DFT results

AuCu<sub>4</sub>Sr<sub>2</sub>Sb<sub>3</sub> (P-4m2, No. 115), 121Sb Mössbauer parameters; r²SCAN; average Mössbauer isomer shift (IS) referenced to InSb: 1.24 mm/s